crystal  space group  method  result
O4TiZr  Cmmm  PBEsol  conventional cell volume 138.6 Å³; number of atoms in the cell 12; volume per atom 11.55 Å³
L12 HfPt3  Pm-3m  rSCAN  unit-cell volume (4 atoms) 64.46 Å³